Simulation summary

Crystal; Space group; Case; Theory; Remark; Result
Cu2AlBSe4; #82; -; GGA-PBEsol; -; hole effective mass (harmonic mean over directions) 0.400 m0
ordered Mg0.25Hg0.75Se; #12; -; r²SCAN; -; hole effective mass (harmonic mean over directions) 0.388 m0
Gd3Na2InS6; #12; -; GGA-PBEsol; -; "hole effective mass (harmonic mean over directions) 0.832 m0; G_Hill 25.97 GPa; Hill-averaged Young's modulus 65.43 GPa; max. atomic spin moment ms 6.920 Bohr magnetons; polycrystalline Poisson's ratio ν (Hill average) 0.260; polycrystalline P-wave velocity 4.074 km s⁻¹"
SiSe2; P-3m1; +2.25% biaxial strain in the (0001) plane; rVV10; doubtful: the gap is so narrow that the bands may be inverted; hole effective mass (harmonic mean over directions) 0.614 m0
Sr2ScSbO6; Fm-3m; -; vdW-DF3-opt1; -; "hole effective mass (harmonic mean over directions) 1.146 m0; G_Hill 98.74 GPa; Hill-averaged Young's modulus 244.6 GPa; stiffness matrix element C11 310.5 GPa; stiffness matrix element C12 78.83 GPa; stiffness matrix element C44 88.74 GPa"
Rb2ZrClI3Br2; Cm; -; mBEEF; doubtful; hole effective mass (harmonic mean over directions) 1.291 m0
BaBi2O6; #162; under 7.5 GPa pressure; GGA-PBEsol; doubtful; hole effective mass (harmonic mean over directions) 1.674 m0
O1-nickel dioxide; -; -; LDA+U; -; hole effective mass (harmonic mean over directions) 2.314 m0